DFT-HSE06 predicts that Cu<sub>2</sub>GeO<sub>3</sub> (#9) has a computed band-gap energy of 1.7 eV. DFT-r2SCAN gives LaRh<sub>2</sub>Sn (#59) a computed band-gap energy of 0.0 eV. DFT-HSE06 gives BaHNSr (#160) a computed band-gap energy of 2.6 eV. GW (G₀W₀@PBE) predicts that BaHf<sub>2</sub>O<sub>6</sub>Pb (#25) (+6.75% shear, axes [001] and [010]) has a computed band-gap energy of 4.4 eV. DFT-HSE06 predicts that BaCr<sub>2</sub>K<sub>2</sub>O<sub>8</sub> (#166) has a computed band-gap energy of 4.4 eV. DFT-HSE06 predicts that DyErRb<sub>2</sub>Se<sub>4</sub> (#10) (remark: 4f levels left out) has a computed band-gap energy of 2.7 eV. r2SCAN+rVV10 gives BaBiSn<sub>2</sub> (#8) a computed band-gap energy of 0.0 eV. PBEsol+DMFT predicts that Fe<sub>3</sub>Ni<sub>2</sub> (#166) has a computed band-gap energy of 0.0 eV. DFT-HSE06 gives cobalt sulfarsenide (#31) a computed band-gap energy of 0.8 eV. Experimentally, CoAsS (cobaltite, Pca21) has a band gap of 0.75 eV (298 K). DFT-HSE06 gives BaN<sub>4</sub>SrTi<sub>2</sub> (#99) a computed band-gap energy of 1.9 eV. HSE06+D3 predicts that S<sub>23</sub>Sn<sub>12</sub>Te (#146) has a computed band-gap energy of 1.9 eV. DFT-r2SCAN gives Ca<sub>3</sub>Cu<sub>2</sub>Mn<sub>2</sub>Sb<sub>4</sub> (#164) a computed band-gap energy of 0.0 eV.